Calculated properties

| formula | symmetry | theory | AFQMC correction to the cohesive energy [eV atom⁻¹] |
|---|---|---|---|
| NaTl2ScF6 | Fm-3m | AFQMC on cohesion (against r²SCAN) | 0.02 |